First-principles data

formula  space group  functional  remark  result
SeO3  P21/c  rVV10  -  unit cell volume 236.0 Å³; number of formula units Z 4
CaGe2  Cmmm  PBE  -  unit cell volume 142.6 Å³; number of formula units Z 2
MnPt5Ga4  P4/mmm  HSE06  -  unit cell volume 149.6 Å³; number of formula units Z 1
CuAg2In4  C2/m  r²SCAN  -  unit cell volume (14 atoms) 295.4 Å³
TlGaCl2F4  C2/m  PET-MAD-S 1.6 (machine-learned potential)  -  unit cell volume (Z = 2) 259.4 Å³
InAgTi2O6  I-42m  MACE-MPA-0 (machine-learned potential)  -  unit cell volume 228.9 Å³; number of formula units Z 2
Mg4ClF7  Pm  PBEsol  doubtful: two programs disagree under PBEsol  unit cell volume (Z = 1) 173.0 Å³; volume per atom 14.42 Å³
LaNbO3  Pm-3m  PBEsol  -  unit cell volume (5 atoms) 64.77 Å³
Ir2ZnTe  P4/nmm  r²SCAN  -  unit cell volume (Z = 2) 157.4 Å³; volume per atom 19.67 Å³
NiSi  Pmmn  PET-OMat-S (machine-learned potential)  -  unit cell volume 46.27 Å³; number of formula units Z 2
Sr4In2Au6Sn7Ge  I-42m  PBEsol  -  unit cell volume 989.9 Å³; number of atoms in the cell 40
PdAuNiSn2  P3m1  r²SCAN  -  unit cell volume 182.0 Å³; number of formula units Z 2
NbFeNiGa  I-4m2  r2SCAN+rVV10  -  unit cell volume 102.3 Å³; number of formula units Z 2; volume per atom 12.79 Å³
CaBe2N2  Pnma  r²SCAN  -  unit cell volume 180.8 Å³; number of atoms in the cell 20
Mo3C2  Pnma  r²SCAN  -  unit cell volume (20 atoms) 224.4 Å³
CuMnO2  C2/m  PBE  -  unit cell volume 94.56 Å³; number of atoms in the cell 8
Y2Hf2O7  C2/m  PET-OMAD-S (machine-learned potential)  -  unit cell volume 350.5 Å³; number of formula units Z 2
RbLi2AcBi2  C2/m  HSE06  -  unit cell volume (12 atoms) 403.6 Å³; volume per atom 33.63 Å³
Ba6ZrSe2S6  Fm-3m  vdW-DF3-opt1  -  unit cell volume 1996 Å³; number of atoms in the cell 60; volume per atom 33.26 Å³
La2Au4ZnGe  R-3m  SevenNet-l3i5 (machine-learned potential)  -  unit cell volume (hexagonal axes) 546.3 Å³; number of formula units Z 3
SrLa3Te4  Cmmm  r²SCAN  -  unit cell volume 557.6 Å³; number of atoms in the cell 16
MgZn2SeTe2  P3m1  MS-PBEl  -  unit cell volume 171.5 Å³; number of formula units Z 1
MnUF6  R-3  r²SCAN  -  unit cell volume (hexagonal axes) 440.9 Å³; number of atoms in the cell 24
PdBi  P213  r²SCAN  -  unit cell volume 172.8 Å³; number of formula units Z 4
NbAuLi  Cmme  SG4  -  unit cell volume (12 atoms) 197.8 Å³
Cd2HgZnSe4  P-4m2  PET-MAD-S 1.6 (machine-learned potential)  -  unit cell volume (8 atoms) 219.4 Å³
InGa7Se6S2  P3m1  HSE06+D3(BJ)  -  unit cell volume 374.3 Å³; number of atoms in the cell 16; volume per atom 23.39 Å³
Cr2InCl6  P-31m  r²SCAN  -  unit cell volume (Z = 1) 240.7 Å³; volume per atom 26.74 Å³
CsCl-type VFe  -  PET-OMat-S (machine-learned potential)  -  unit cell volume (2 atoms) 23.83 Å³
ordered Ba0.75Ca0.25Zn  P4/mmm  r²SCAN  -  unit cell volume (8 atoms) 250.6 Å³; volume per atom 31.33 Å³
RaGdMn2O5  P4/mmm  r²SCAN  -  unit cell volume (9 atoms) 120.0 Å³; volume per atom 13.33 Å³
PtSi2  Fm-3m  OFR2  -  unit cell volume (12 atoms) 191.0 Å³; volume per atom 15.92 Å³